Calculations on La2NiCuSi4 [Amm2] (-1.2% biaxial strain in the (001) plane) with r2SCAN yield a distance from copper to the furthest atom in its first coordination sphere of 2.460 Å and an out-of-plane strain ε⊥ for the (001) orientation of 1.004 %.